Zr3GeO8 (I-42m) by the Bethe-Salpeter equation for an X-ray absorption spectrum (on r2SCAN's bands) (remark: at one of O's 2 sites) → σ_abs at the first O K-edge XAS peak (BSE) 1.46 Mb